[BEEF-vdW] Cr8Al in I4/mmm, uniaxial strain ∥ [001]: -1%: calculated energy band gap = 0.00 eV
[r2SCAN] YIrGe in Pnma: energy change ΔE on loss of yttrium as a solid = 1.63 eV per Y atom
[r2SCAN] AlZr3GeSiSe3 in Pmn21: mean specific surface energy of the Wulff polyhedron = 0.60 J m⁻², relative area of the most exposed facet family in the Wulff construction = 68 %, flatness of the equilibrium crystal shape = 4.43, crystal elongation from the Wulff construction = 1.02, Wulff shape sphericity Ψ = 0.65, formation energy of a 5-nanometer particle = -1.017 eV atom⁻¹
[HSE06] Ir3Pt2Al5 in P4/mmm, (001) biaxial strain, ε = +1%: calculated energy band gap = 0.00 eV
[r2SCAN+U] K2MnP2O7 in P21/c: principal component of the electric field gradient at the manganese site = 1.01 ×10²¹ V/m², EFG asymmetry parameter η at the Mn site = 0.18, absolute value of the nuclear quadrupole coupling constant of manganese = 8.03 MHz, highest nuclear quadrupole resonance frequency of manganese = 2.39 MHz
[MGGAC] TiV2Ru in F-43m, neutral Ti vacancy, cell size N_atoms = 32: density of states within about 0.4 eV of the Fermi energy = 1.182 states/eV per atom
[r2SCAN+rVV10 shifted to the HSE06 gap] BiAuS2 in P1: calculated energy difference ΔE (absorption onset minus band gap) = 0.49 eV, direct-transition absorption onset at α = 10 × 10⁴ cm⁻¹ = 2.29 eV, α_direct at λ = 589 nm = 3.2 per μm, ideal solar cell efficiency η (thickness L = 0.5 μm, direct absorption) = 16.5 %
[r2SCAN+rVV10] monolayer HfSe2 on Zn(10-10): vacuum-level shift ΔE_vac upon sheet adsorption = 0.576 eV
[r2SCAN+rVV10 with HSE06 band edges] CuAu-I ordered InGaAs2 in P-4m2, interstitial As, in the growth that favours it most: defect formation energy at mid-gap = 2.47 eV
[r2SCAN] NiPt5Zn2 in Pbam: average QTAIM atomic volume of Ni = 10.3 Å^3, average QTAIM atomic volume of Pt = 16.8 Å^3, average QTAIM atomic volume of Zn = 9.7 Å^3
[r2SCAN] Ni6In2SnSb in P-6m2: density of states within about 0.4 eV of the Fermi energy = 0.605 states/eV per atom
[r2SCAN] Sc8Ru2In in Imm2: V/N = 21.4 Å3/atom